Computed values

r2SCAN meta-GGA gives Cs4CuO3 (C2/m, monoclinic) a theoretical electronic band gap of 0.0 eV.

HSE06 hybrid DFT predicts that KCuF6 (R-3, rhombohedral) has a theoretical electronic band gap of 2.8 eV.

r²SCAN+rVV10 gives AuTl2As (Cmcm, orthorhombic) a theoretical electronic band gap of 0.0 eV.

HSE06@PBE gives a nanosheet of InS (in-plane strain: +1%, biaxial) a theoretical electronic band gap of 2.7 eV.

HSE06 hybrid DFT gives CsAg3TiS4 (P-43m, cubic) a theoretical electronic band gap of 2.4 eV.

HSE06@PBE predicts that Be2SeS (P-4m2) (1 + 1 superlattice) has a theoretical electronic band gap of 3.4 eV.

HSE06 hybrid DFT gives Li3Sc(BO3)2 (P1) a theoretical electronic band gap of 6.7 eV.

HSE06 hybrid DFT gives Y2BrCl2 (C2/m, monoclinic) a theoretical electronic band gap of 1.2 eV.

r2SCAN meta-GGA gives HgF2 (P63/mmc, hexagonal) a theoretical electronic band gap of 1.1 eV.

r2SCAN meta-GGA gives ZrNb2H4 (Fd-3m, cubic) a theoretical electronic band gap of 0.0 eV.

HSE06@PBE gives layered LiRhO2 (under biaxial strain of -2% in the (0001) plane) a theoretical electronic band gap of 3.3 eV.

PBE+D4 gives KTlCl2(10-10) surface (P-3m1, trigonal) (t_film = 11.2 Å) a theoretical electronic band gap of 3.7 eV.